Calculated properties

When rhombohedral YBiO3 (No. 148) is calculated with r2SCAN meta-GGA, the volume of the unit cell (hexagonal axes, Z = 6) is 463.8 Å³ and the volume per atom is 15.46 Å³. When YSbSe3 (R3m) is calculated with rev-vdW-DF2, the volume of the conventional unit cell (hexagonal axes, 15 atoms) is 413.2 Å³ and the volume per atom is 27.55 Å³. When C11b NbSi2 (No. 139) is calculated with GGA-PBE, the cell volume V is 89.02 Å³, the number of formula units Z is 2 and the volume per atom is 14.84 Å³. We ran r2SCAN meta-GGA on tetragonal Fe5Co3Pd2 (No. 123) and found that its cell volume V is 123.9 Å³ and its number of atoms in the cell is 10. When orthorhombic AlRh (No. 65) is calculated with HSE06 hybrid DFT, the volume of the unit cell is 52.33 Å³, the number of atoms in the cell is 4 and the volume per atom is 13.08 Å³. We ran PET-OMat-S (machine-learned potential) on monoclinic Co5Cu2 (No. 12) and found that its unit cell volume (Z = 2) is 155.8 Å³. We ran r2SCAN meta-GGA on rhombohedral AgBiTe2 (No. 166) and found that its volume of the conventional unit cell (hexagonal axes) is 355.8 Å³ and its number of atoms in the cell is 12. When tetragonal Rb2HfBr6 (No. 87) is calculated with r²SCAN+rVV10, the cell volume (Z = 2) is 590.8 Å³ and the volume per atom is 32.82 Å³. When tetragonal Ti3MoCo2 (No. 123) is calculated with MACE-MPA-0 (machine-learned potential), the volume of the conventional unit cell is 84.53 Å³, the number of formula units Z is 1 and the volume per atom is 14.09 Å³. When Sr2TaNbO6 (P4/mcc) is calculated with r2SCAN meta-GGA, the volume of the unit cell is 262.0 Å³ and the number of atoms in the cell is 20. We ran r²SCAN+rVV10 on triclinic GeZrSSe3 (No. 1) and found that its volume of the unit cell is 149.5 Å³ and its number of atoms in the cell is 6. When monoclinic Cs3Pb3Bi (No. 11) is calculated with r2SCAN meta-GGA, the volume of the conventional unit cell (Z = 2) is 727.7 Å³.